| Compound | Symmetry | Theory | Volume of the conventional unit cell [Å³] | Number of formula units Z |
|---|---|---|---|---|
| Zr2Zn2GaAl | P-6m2 | r2SCAN | 103.5 | 1 |